formula & symmetry & functional & bulk over shear modulus & longitudinal sound speed [km/s] & transverse sound speed [km/s] & mean sound speed [km/s] & Debye temperature [K] & minimum lattice thermal conductivity [W/(m K)] \\
\hline
SnBa3S4 & Pmm2 & r2SCAN+rVV10 & 2.40 & 3.66 & 1.89 & 2.12 & 201 & 0.42 \\
PtPd2ZnO6 & Cmmm & r²SCAN & 3.33 & 5.77 & 2.67 & 3.01 & 402 & 1.2 \\